DFT results

BeCd4SSe4 (space group Imm2) | r²SCAN | volume of the unit cell: 510.0 Å³ | number of formula units Z: 2
NaBiTe2 (space group P3m1) | GGA-PBE | volume of the unit cell: 168.0 Å³ | number of atoms in the cell: 4
Ga7P5Sb2 (space group R3m) | r²SCAN | volume of the unit cell (hexagonal axes): 947.1 Å³ | number of formula units Z: 3 | volume per atom: 22.55 Å³
hafnium silicate (HfSiO4) (space group Fmmm) | SevenNet-0 (machine-learned potential) | volume of the unit cell: 1150 Å³ | number of atoms in the cell: 48
Si3As11 (space group Pm) | r2SCAN+rVV10 | volume of the unit cell (56 atoms): 1320 Å³ | volume per atom: 23.57 Å³
Ga4AlN5 (gallium aluminum nitride) (space group I-4m2) | r2SCAN+D3(BJ)-ATM+SOC | volume of the unit cell (20 atoms): 222.2 Å³ | volume per atom: 11.11 Å³
cubic hafnium dihydride | GGA-PBE | volume of the unit cell: 105.9 Å³ | number of atoms in the cell: 12
TaMoPt2Al4 intermetallic (space group Pmmm) | HSE | volume of the unit cell: 121.6 Å³ | number of atoms in the cell: 8